According to r²SCAN, quasi-harmonic to first order, at constant pressure, with the electrons' part, if any, Nb₃N₅ [Cmcm] has a CP (r²SCAN, T = 300 K) of 147.2 J/(mol K).
According to PBEsol+DMFT, Co₂Pt₂PdNi [P4mm] (-1.5% (001) biaxial strain) has an electronic specific heat coefficient Cel/T of 98.88 mJ/(mol K²).
According to r2SCAN, WFe₂₂B₆ [F4̄3m] has an energy above hull (E_hull) of 43 meV atom⁻¹, a cohesive energy of 5.21 eV per atom, a total density of states (TDOS) at EF of 0.59 per eV per atom, an unrenormalized Sommerfeld coefficient γ0 of 40.3 mJ/(mol K²), a theoretical density of 8.09 g/cm^3 and a formation energy per atom including spin-orbit coupling of -0.114 eV per atom.
According to PBEsol+DMFT, TiW₂N₃ [R32] has an electronic specific heat coefficient Cel/T of 5.646 mJ/(mol K²).
According to PBEsol+DMFT, Ni₄Au₃ [I4/mmm] has an electronic specific heat coefficient Cel/T of 93.03 mJ/(mol K²).
At the r²SCAN+rVV10 level, Ba2SrTe3 [P-3m1] shows a CV,m at 50 K of 91.2 J/(mol K), a CV,m at 100 K of 130.2 J/(mol K), a CV,m at 200 K of 144.6 J/(mol K), a CV,m at 298 K of 147.0 J/(mol K), a CV,m at 600 K of 148.8 J/(mol K) and a CV,m at 1000 K of 149.4 J/(mol K).
According to PBEsol+DMFT, Co₃Pt₄Ni₂ [C2/m] has an electronic specific heat coefficient Cel/T of 188.37 mJ/(mol K²).
At the r2SCAN level, Mg₂PdO₄ [Imma] shows a CV,m at 50 K of 8.4 J/(mol K), a CV,m at 100 K of 34.3 J/(mol K), a CV,m at 200 K of 91.7 J/(mol K), a CV,m at 298 K of 125.3 J/(mol K), a CV,m at 600 K of 159.6 J/(mol K) and a CV,m at 1000 K of 168.7 J/(mol K).
At the r2SCAN level, YRh2Si2 [I4/mmm] shows a phonon contribution to the entropy (T = 50 K) of 7.5 J/(mol K), a phonon contribution to the entropy (T = 100 K) of 34.5 J/(mol K), a phonon contribution to the entropy (T = 200 K) of 89.5 J/(mol K), a phonon contribution to the entropy (T = 298 K) of 131.5 J/(mol K), a phonon contribution to the entropy (T = 600 K) of 213.0 J/(mol K) and a phonon contribution to the entropy (T = 1000 K) of 275.5 J/(mol K).
According to r2SCAN, Ni3Pd3Pt [R-3] has an energy above hull (E_hull) of 36 meV atom⁻¹, a cohesive energy of 4.58 eV per atom, a total density of states (TDOS) at EF of 0.94 per eV per atom, an unrenormalized Sommerfeld coefficient γ0 of 15.47 mJ/(mol K²), a theoretical density of 12.29 g/cm^3 and a formation energy per atom including spin-orbit coupling of -0.018 eV per atom.
At the r2SCAN level, NiAs-type titanium monoantimonide (TiSb) [P6₃/mmc] shows a Cp at 300 K of 48.6 J/(mol K), a heat capacity per unit mass at 300 K of 0.287 kJ/(kg K) and an electronic part of the specific heat of 1.0 J/(mol K).
According to PBEsol+DMFT, YCo₂NiGa₄ [R3̄m] has an electronic specific heat coefficient Cel/T of 15.096 mJ/(mol K²).
According to r2SCAN, La₂Cu₂Ag₃ [C2/m] has an energy above hull (E_hull) of 69 meV atom⁻¹, a cohesive energy of 3.64 eV per atom, a total density of states (TDOS) at EF of 0.58 per eV per atom, an unrenormalized Sommerfeld coefficient γ0 of 9.66 mJ/(mol K²) and a theoretical density of 8.11 g/cm^3.
According to r2SCAN, MgPt₄ZnGa₂ [R3̄m] has an energy above hull (E_hull) of 86 meV atom⁻¹, a cohesive energy of 4.61 eV per atom, a total density of states (TDOS) at EF of 0.41 per eV per atom, an unrenormalized Sommerfeld coefficient γ0 of 7.68 mJ/(mol K²), a theoretical density of 14.21 g/cm^3 and a formation energy per atom including spin-orbit coupling of -0.622 eV per atom.
According to r2SCAN, BaSr₂Al₉ [R3̄m] has an energy above hull (E_hull) of 52 meV atom⁻¹, a cohesive energy of 3.39 eV per atom, a total density of states (TDOS) at EF of 0.46 per eV per atom, an unrenormalized Sommerfeld coefficient γ0 of 13.0 mJ/(mol K²) and a theoretical density of 3.41 g/cm^3.
According to r²SCAN, quasi-harmonic to first order, at constant pressure, with the electrons' part, if any, Sc5Ge3 [P63/mcm] has a CP (r²SCAN, T = 300 K) of 192.0 J/(mol K).
At the r²SCAN+rVV10 level, Au₂SbS₂ [C2/m] shows a phonon contribution to the entropy (T = 50 K) of 52.5 J/(mol K), a phonon contribution to the entropy (T = 100 K) of 99.0 J/(mol K), a phonon contribution to the entropy (T = 200 K) of 164.5 J/(mol K), a phonon contribution to the entropy (T = 298 K) of 208.5 J/(mol K), a phonon contribution to the entropy (T = 600 K) of 292.5 J/(mol K) and a phonon contribution to the entropy (T = 1000 K) of 355.0 J/(mol K).
According to PBEsol+DMFT, NbW3S4Te4 [Pm] has an electronic specific heat coefficient Cel/T of 8.70 mJ/(mol K²).
At the r²SCAN, harmonic, at constant volume level, Sc₃HfH₈ [Pm3̄m] shows a molar heat capacity at constant volume at 298 K (harmonic, r²SCAN) of 116 J/(mol K).
At the r2SCAN level, HfNiRhZn [F4̄3m] shows an energy above hull (E_hull) of 71 meV atom⁻¹, a cohesive energy of 5.08 eV per atom, a total density of states (TDOS) at EF of 0.65 per eV per atom, an unrenormalized Sommerfeld coefficient γ0 of 6.12 mJ/(mol K²), a theoretical density of 11.62 g/cm^3 and a formation energy per atom including spin-orbit coupling of -0.601 eV per atom.
According to PBEsol+DMFT, SrRhP [P6̄m2] has an electronic specific heat coefficient Cel/T of 6.687 mJ/(mol K²).
According to r2SCAN, MoCr₂ [Cmcm] has an energy above hull (E_hull) of 146 meV atom⁻¹, a cohesive energy of 4.06 eV per atom, a total density of states (TDOS) at EF of 0.28 per eV per atom, an unrenormalized Sommerfeld coefficient γ0 of 2.01 mJ/(mol K²) and a theoretical density of 8.13 g/cm^3.
At the r2SCAN level, La₂SnS₅ [Pbam] shows a CV,m at 50 K of 52.0 J/(mol K), a CV,m at 100 K of 117.6 J/(mol K), a CV,m at 200 K of 170.4 J/(mol K), a CV,m at 298 K of 185.6 J/(mol K), a CV,m at 600 K of 196.0 J/(mol K) and a CV,m at 1000 K of 198.4 J/(mol K).
According to PBEsol, Ga₅As₄Sb [I4̄m2] has a lowest zone-centre optic mode frequency (negative when imaginary) of 43.65 cm⁻¹, a mean linear expansion coefficient α at 300 K of 5.524 10⁻⁶/K, a heat-capacity-weighted average of the mode Grüneisen parameters at 300 K of 0.657, a heat capacity at constant pressure (300 K) of 234.6 J/(mol K) and a S_298.15 of 350.2 J/(mol K).